Simulation summary

crystal; symmetry; theory; result
CsOsCl6; R-3m; r2SCAN+rVV10; "unit cell volume (hexagonal axes) 679.4 Å³; number of formula units Z 3; volume per atom 28.31 Å³"
AlGa2PTe3; No. 8; MACE-MPA-0 (machine-learned potential); "unit cell volume 402.5 Å³; number of atoms in the cell 14"
RuIr3Se8; No. 148; DFT-r2SCAN; "unit-cell volume (hexagonal axes) 658.1 Å³; number of atoms in the cell 36; volume per atom 18.28 Å³"
InBSBr4; No. 216; DFT-PBEsol; unit cell volume (28 atoms) 815.3 Å³